First-principles data

- CdThF6 (Fm-3m): r2SCAN E_above_hull 111 meV per atom, E_coh 5.13 eV per atom, mass per unit volume 4.30 g/cm3, formation energy per atom including spin-orbit coupling -3.598 eV per atom
- La2TeO6 (P212121): r2SCAN electron Fröhlich coupling constant 2.50, electron polaron binding energy E_p 154 meV, electron-polaron mass m_pol 1.2 m_0, average energy of the polar longitudinal-optic modes 60 meV
- Mg3Ga (Cmcm): PBEsol E_form -0.1 eV per atom
- Ce3PuO4Cl4 (P4mm): r2SCAN+U E_form -3.4 eV per atom
- Hf2ZrIr2CuAl3 (Amm2): r2SCAN interband imaginary permittivity ε″ at 0.5 eV 13, interband imaginary permittivity ε″ at 0.75 eV 25, interband imaginary permittivity ε″ at 1 eV 41, interband imaginary permittivity ε″ at 1.25 eV 39, interband imaginary permittivity ε″ at 1.5 eV 37, interband imaginary permittivity ε″ at 2 eV 23
- ordered Sc0.25Al0.75N (R3m): r2SCAN cell volume per atom 11 Å^3/atom
- AuZn5 (P-62m), -0.5% biaxial strain in the (0001) plane: PBEsol+SOC calculated electronic band gap 0.0 eV
- La2RhPtGe4 (Amm2): r2SCAN closest Rh–Ge contact distance 2.43 Å, closest Pt–Ge contact distance 2.46 Å, closest La–Ge contact distance 3.26 Å